First-principles data

Q: What does r2SCAN+rVV10 shifted to the HSE06 gap give for trigonal Cl6 K1 Y1 Zn1 [P-31c]?
A: The refractive index at long wavelengths is 1.70, the electronic permittivity is 2.87, the refractive index at 589 nm is 1.72, the birefringence at long wavelengths is 0.025, the birefringence at 589 nm is 0.028 and the Abbe number is 42.

Task: estimate the r2SCAN shifted to the HSE06 gap result for triclinic Ba1 Cd1 La1 Nb1 O6 [P1].
Answer: refractive index at long wavelengths 2.10, electronic permittivity 4.43, refractive index at 589 nm 2.16, birefringence at long wavelengths 0.022, birefringence at 589 nm 0.022 and Abbe number 31

Q: What does r2SCAN shifted to the HSE06 gap give for CaHf2WO8 [Cmmm]?
A: The refractive index at long wavelengths is 2.13, the electronic permittivity is 4.53, the refractive index at 589 nm is 2.19, the birefringence at long wavelengths is 0.092, the birefringence at 589 nm is 0.093 and the Abbe number is 23.

Task: estimate the r2SCAN+rVV10 shifted to the HSE06 gap result for cubic Ga3 In1 Sb4 [P-43m].
Answer: refractive index at long wavelengths 3.80, electronic permittivity 14.4, refractive index at 589 nm 4.59, onset of direct absorption at 1 per μm 0.60 eV, computed onset above band gap 0.07 eV and onset of direct absorption at 10 per μm 1.84 eV

Task: estimate the r2SCAN+rVV10 shifted to the HSE06 gap result for trigonal Al1 O8 Re1 W1 [P3m1].
Answer: refractive index at long wavelengths 1.93, electronic permittivity 3.71, refractive index at 589 nm 1.97, birefringence at long wavelengths 0.060, birefringence at 589 nm 0.065 and Abbe number 30

Q: What does r2SCAN shifted to the HSE06 gap give for tetragonal K2 O4 Rb1 Ru1 [I-4]?
A: The refractive index at long wavelengths is 1.83, the electronic permittivity is 3.35, the refractive index at 589 nm is 1.97, the birefringence at long wavelengths is 0.192, the birefringence at 589 nm is 0.307 and the onset of direct absorption at 1 per μm is 2.35 eV.

Q: What does r2SCAN shifted to the HSE06 gap give for RbFeTiS3 [Cmcm]?
A: The refractive index at long wavelengths is 3.43, the electronic permittivity is 11.8, the birefringence at long wavelengths is 1.821, the birefringence at 589 nm is 1.182 and the onset of direct absorption at 1 per μm is 1.28 eV.

Q: What does r2SCAN+U shifted to the HSE06 gap give for trirutile CoTa2O6?
A: The refractive index at long wavelengths is 2.21, the electronic permittivity is 4.87, the refractive index at 589 nm is 2.28, the birefringence at long wavelengths is 0.070, the birefringence at 589 nm is 0.069 and the Abbe number is 23.

Q: What does r2SCAN shifted to the HSE06 gap give for SrGeV2O8 [C2/m]?
A: The refractive index at long wavelengths is 1.95, the electronic permittivity is 3.79, the refractive index at 589 nm is 1.99, the birefringence at long wavelengths is 0.084, the birefringence at 589 nm is 0.088 and the Abbe number is 28.

Task: estimate the r2SCAN shifted to the HSE06 gap result for tetragonal Ce1 F5 K1 O1 Tl2 [I4mm].
Answer: refractive index at long wavelengths 1.66, electronic permittivity 2.77, refractive index at 589 nm 1.69, birefringence at long wavelengths 0.089, birefringence at 589 nm 0.097 and Abbe number 38

Task: estimate the r2SCAN+rVV10 shifted to the HSE06 gap result for Tl5NbS4Cl2 [Amm2].
Answer: refractive index at long wavelengths 2.46, electronic permittivity 6.08, refractive index at 589 nm 2.69, birefringence at long wavelengths 0.139, birefringence at 589 nm 0.204 and onset of direct absorption at 1 per μm 2.64 eV

Task: estimate the r2SCAN+rVV10 shifted to the HSE06 gap result for rhombohedral Ac1 Cl1 F1 I1 [R3m].
Answer: refractive index at long wavelengths 1.90, electronic permittivity 3.62, refractive index at 589 nm 1.94, birefringence at long wavelengths 0.015, birefringence at 589 nm 0.017 and Abbe number 31

Task: estimate the r2SCAN+rVV10 shifted to the HSE06 gap result for monoclinic C12H8Br2O2S [C2/c].
Answer: refractive index at long wavelengths 1.83, electronic permittivity 3.34, refractive index at 589 nm 1.88, birefringence at long wavelengths 0.127, birefringence at 589 nm 0.151 and Abbe number 21

Task: estimate the r2SCAN+U+rVV10 shifted to the HSE06 gap result for Fr3Mn2Br7 [I4/mmm].
Answer: refractive index at long wavelengths 1.84, electronic permittivity 3.40, refractive index at 589 nm 1.89, birefringence at long wavelengths 0.000, birefringence at 589 nm 0.001 and Abbe number 29

Task: estimate the r2SCAN shifted to the HSE06 gap result for monoclinic Cl1 Eu1 O3 Ti1 [C2/m].
Answer: refractive index at long wavelengths 2.01, electronic permittivity 4.06, refractive index at 589 nm 2.08, birefringence at long wavelengths 0.076, birefringence at 589 nm 0.114 and Abbe number 16

Task: estimate the r2SCAN+U shifted to the HSE06 gap result for orthorhombic Cd1 Cr1 In1 O4 [Imma].
Answer: refractive index at long wavelengths 2.04, electronic permittivity 4.16, refractive index at 589 nm 2.10, birefringence at long wavelengths 0.015, birefringence at 589 nm 0.022 and Abbe number 23

Task: estimate the r2SCAN+rVV10 shifted to the HSE06 gap result for orthorhombic Au1 La1 S2 Se1 Sr1 [Cmcm].
Answer: refractive index at long wavelengths 2.56, electronic permittivity 6.57, refractive index at 589 nm 2.78, birefringence at long wavelengths 0.048, birefringence at 589 nm 0.075 and onset of direct absorption at 1 per μm 2.50 eV

Task: estimate the r2SCAN+rVV10 shifted to the HSE06 gap result for triclinic C5H18CeClO10 [P-1].
Answer: refractive index at long wavelengths 1.53, electronic permittivity 2.34, refractive index at 589 nm 1.54, birefringence at long wavelengths 0.058, birefringence at 589 nm 0.061 and Abbe number 87

Task: estimate the r2SCAN+U shifted to the HSE06 gap result for LiUF5 [I41/a].
Answer: refractive index at long wavelengths 1.58, electronic permittivity 2.49, refractive index at 589 nm 1.59, birefringence at long wavelengths 0.015, birefringence at 589 nm 0.018 and Abbe number 50

Q: What does r2SCAN shifted to the HSE06 gap give for monoclinic Co1 In1 S3 Ti1 [P21/m]?
A: The refractive index at long wavelengths is 3.45, the electronic permittivity is 11.9, the refractive index at 589 nm is 4.01, the birefringence at long wavelengths is 0.553, the birefringence at 589 nm is 1.397 and the onset of direct absorption at 1 per μm is 1.19 eV.

Task: estimate the r2SCAN+rVV10 shifted to the HSE06 gap result for rhombohedral Ca1 Ge1 Te2 [R-3m].
Answer: refractive index at long wavelengths 3.45, electronic permittivity 11.9, refractive index at 589 nm 4.50, birefringence at long wavelengths 0.190, birefringence at 589 nm 0.726 and onset of direct absorption at 1 per μm 2.10 eV

Q: What does r2SCAN+rVV10 shifted to the HSE06 gap give for beta-ZrNBr?
A: The refractive index at long wavelengths is 2.39, the electronic permittivity is 5.73, the refractive index at 589 nm is 2.49, the birefringence at long wavelengths is 0.056, the birefringence at 589 nm is 0.078 and the onset of direct absorption at 1 per μm is 3.58 eV.

Task: estimate the r2SCAN shifted to the HSE06 gap result for monoclinic Bi1 Ga1 Ge1 O5 [C2/c].
Answer: refractive index at long wavelengths 2.10, electronic permittivity 4.41, refractive index at 589 nm 2.16, birefringence at long wavelengths 0.053, birefringence at 589 nm 0.053 and Abbe number 26

Q: What does r2SCAN+U shifted to the HSE06 gap give for YTiF6 [Immm]?
A: The refractive index at long wavelengths is 1.41, the electronic permittivity is 1.99, the refractive index at 589 nm is 1.42, the birefringence at long wavelengths is 0.002, the birefringence at 589 nm is 0.002 and the Abbe number is 57.

Task: estimate the r2SCAN shifted to the HSE06 gap result for cubic As1 Ni1 Sc1 [F-43m].
Answer: refractive index at long wavelengths 3.87, electronic permittivity 15.0, refractive index at 589 nm 4.66, onset of direct absorption at 1 per μm 1.63 eV, computed onset above band gap 0.92 eV and onset of direct absorption at 10 per μm 1.68 eV

Q: What does r2SCAN shifted to the HSE06 gap give for monoclinic Ge1 O3 Zn1 [C2/c]?
A: The refractive index at long wavelengths is 1.85, the electronic permittivity is 3.43, the refractive index at 589 nm is 1.88, the birefringence at long wavelengths is 0.031, the birefringence at 589 nm is 0.031 and the Abbe number is 41.

Task: estimate the r2SCAN+rVV10 shifted to the HSE06 gap result for orthorhombic Be1 F4 Pb1 [Pnma].
Answer: refractive index at long wavelengths 1.62, electronic permittivity 2.63, refractive index at 589 nm 1.64, birefringence at long wavelengths 0.016, birefringence at 589 nm 0.018 and Abbe number 50
As measured, Be1 F4 Pb1 (phase not stated) has a refractive index of 1.612 (at 589 nm, least principal value).

Task: estimate the r2SCAN shifted to the HSE06 gap result for rhombohedral Cr1 In2 S6 Sc1 [R3].
Answer: refractive index at long wavelengths 2.81, electronic permittivity 7.91, refractive index at 589 nm 3.16, birefringence at long wavelengths 0.010, birefringence at 589 nm 0.030 and onset of direct absorption at 1 per μm 2.48 eV

Task: estimate the r2SCAN+rVV10 shifted to the HSE06 gap result for GeSiAsP [P3m1].
Answer: refractive index at long wavelengths 3.19, electronic permittivity 10.2, refractive index at 589 nm 3.75, birefringence at long wavelengths 0.201, birefringence at 589 nm 0.000 and onset of direct absorption at 1 per μm 2.16 eV

Q: What does r2SCAN shifted to the HSE06 gap give for monoclinic Al1 As1 O6 Zn2 [C2/c]?
A: The refractive index at long wavelengths is 1.86, the electronic permittivity is 3.45, the refractive index at 589 nm is 1.89, the birefringence at long wavelengths is 0.023, the birefringence at 589 nm is 0.024 and the Abbe number is 43.

Task: estimate the r2SCAN shifted to the HSE06 gap result for rhombohedral Ga2 O18 Se6 Sr3 [R-3c].
Answer: refractive index at long wavelengths 1.82, electronic permittivity 3.30, refractive index at 589 nm 1.84, birefringence at long wavelengths 0.129, birefringence at 589 nm 0.139 and Abbe number 40

Task: estimate the r2SCAN shifted to the HSE06 gap result for rhombohedral Cl3 H6 O6 Rb3 Te1 [R-3c].
Answer: refractive index at long wavelengths 1.58, electronic permittivity 2.49, refractive index at 589 nm 1.59, birefringence at long wavelengths 0.024, birefringence at 589 nm 0.025 and Abbe number 52